Calculated properties

Formula, Space group, System, Functional, Result, lab value
yttrium monoselenide, R3m, -, DFT (r2SCAN), volumetric mass density 5.76 g/cm³; cohesive energy 5.32 eV atom⁻¹; DOS at the Fermi level 0.208 per eV per atom, -
Lu₂OsO₅, C2/m, -, DFT (r2SCAN), volumetric mass density 10.19 g/cm³; cohesive energy 6.68 eV atom⁻¹; DOS at the Fermi level 0.06 per eV per atom, -
SnSi₄O(AsO₄)₆, R3̄c, -, DFT (r2SCAN), volumetric mass density 3.55 g/cm³; formation energy ΔEcp relative to the most competing phases 33 meV per atom; cohesive energy 4.91 eV atom⁻¹, -
La₂Pd₂O₅, P4₂/m, -, DFT (r2SCAN), volumetric mass density 7.48 g/cm³; formation energy ΔEcp relative to the most competing phases -60 meV per atom; cohesive energy 5.76 eV atom⁻¹, "density = 7.555 g/cm³ (powder, X-ray)"
Na₂SiSe₃, Ama2, -, DFT (r2SCAN), volumetric mass density 3.31 g/cm³; cohesive energy 3.28 eV atom⁻¹, -
Na₃CuF₄, C2, -, r2SCAN+rVV10, volumetric mass density 3.44 g/cm³; formation energy ΔEcp relative to the most competing phases 81 meV per atom; cohesive energy 3.90 eV atom⁻¹, -
PdPt2S6, P3m1, -, r2SCAN+rVV10, volumetric mass density 6.70 g/cm³; formation energy ΔEcp relative to the most competing phases 34 meV per atom; cohesive energy 4.28 eV atom⁻¹, -
NaSnTeI, P4/mmm, -, r2SCAN+rVV10, volumetric mass density 5.08 g/cm³; formation energy ΔEcp relative to the most competing phases 17 meV per atom; cohesive energy 3.00 eV atom⁻¹, -
Li₅Pt₂, Cmmm, -, DFT (PBE), volumetric mass density 7.04 g/cm³; formation energy ΔEcp relative to the most competing phases 34 meV per atom; cohesive energy 3.18 eV atom⁻¹; DOS at the Fermi level 0.29 per eV per atom, -
Na₂Fe₇F₁₈, P1, -, r2SCAN+U, volumetric mass density 3.79 g/cm³; formation energy ΔEcp relative to the most competing phases 44 meV per atom, -
CsLi₂AsS₄, I4̄2m, -, DFT (r2SCAN), volumetric mass density 2.86 g/cm³; formation energy ΔEcp relative to the most competing phases 49 meV per atom; cohesive energy 3.27 eV atom⁻¹, -
Pb₂PrI₇, P1̄, -, r2SCAN+rVV10, volumetric mass density 5.33 g/cm³; formation energy ΔEcp relative to the most competing phases 69 meV per atom, -
chalcopyrite ZnGeAs2, I-42d, -, r2SCAN+rVV10, volumetric mass density 5.37 g/cm³; formation energy ΔEcp relative to the most competing phases -65 meV per atom; cohesive energy 3.18 eV atom⁻¹, "density = 5.327 g/cm³ (chalcopyrite, X-ray)"
MgP2O4F4, C2, no spin, r2SCAN+U, volumetric mass density 2.31 g/cm³, -
cinnabar (mercury(II) sulfide), P3₂21, -, DFT (r2SCAN), volumetric mass density 7.62 g/cm³; cohesive energy 1.95 eV atom⁻¹, density = 8.187 g/cm³ (α (cinnabar)); HgS (phase not stated): cohesive energy = 391 kJ/mol (heats of formation)
Ac₂AgIn, P4/mmm, -, DFT (r2SCAN), volumetric mass density 8.57 g/cm³; cohesive energy 3.49 eV atom⁻¹; DOS at the Fermi level 0.92 per eV per atom, -
Cs₂(N₃)Cl, I4/mmm, -, DFT (r2SCAN), volumetric mass density 3.44 g/cm³; formation energy ΔEcp relative to the most competing phases 24 meV per atom; cohesive energy 3.69 eV atom⁻¹, -
Mo₂TcB₂, P4/mbm, -, DFT (r2SCAN), volumetric mass density 9.32 g/cm³; formation energy ΔEcp relative to the most competing phases 44 meV per atom; cohesive energy 6.37 eV atom⁻¹; DOS at the Fermi level 0.67 per eV per atom, -
La₃Pd₅Si, Imma, -, DFT (r2SCAN), volumetric mass density 8.56 g/cm³; formation energy ΔEcp relative to the most competing phases -8 meV per atom; cohesive energy 5.02 eV atom⁻¹; DOS at the Fermi level 0.473 per eV per atom, -
Ca₂MgCu₃As₃, P6₃/mmc, -, r2SCAN+rVV10, volumetric mass density 5.22 g/cm³; formation energy ΔEcp relative to the most competing phases 29 meV per atom; cohesive energy 3.86 eV atom⁻¹, -
CoNi3Al4, Im-3m, -, DFT (PBEsol), volumetric mass density 6.117 g/cm³; mean nearest-neighbor separation 2.473 Å; unit cell dimension a 5.710 Å; average bond length from Ni to its 8 closest atoms 2.473 Å; average bond length from Co to its 8 closest atoms 2.473 Å, -
Mn₆Fe₃Se₁₀, C222, -, DFT (r2SCAN), volumetric mass density 4.58 g/cm³; formation energy ΔEcp relative to the most competing phases 50 meV per atom; cohesive energy 3.78 eV atom⁻¹; DOS at the Fermi level 0.17 per eV per atom, -
CsMo3S6, P-62m, -, r2SCAN+rVV10, volumetric mass density 4.26 g/cm³; cohesive energy 4.74 eV atom⁻¹; DOS at the Fermi level 0.53 per eV per atom, -
calcite-type scandium orthoborate, -, -, DFT (r2SCAN), volumetric mass density 3.44 g/cm³; formation energy ΔEcp relative to the most competing phases -18 meV per atom; cohesive energy 7.02 eV atom⁻¹, density = 3.45 g/cm³ (calcite type)